Compound, Space group, Theory, Result
NbMo2, P-3m1, PET-OMAD-S (machine-learned potential), cell volume 47.87 Å³; number of atoms in the cell 3
Mn3Ga2O8, C2/m, r²SCAN, conventional cell volume 294.1 Å³; number of atoms in the cell 26; volume per atom 11.31 Å³
SnSrHf2O6, Amm2, SevenNet-l3i5 (machine-learned potential), volume of the conventional unit cell 288.3 Å³; number of atoms in the cell 20
CdK₃B₅O₁₀, "P2₁/c, #14", r2SCANh, unit-cell volume 1018 Å³; number of atoms in the cell 76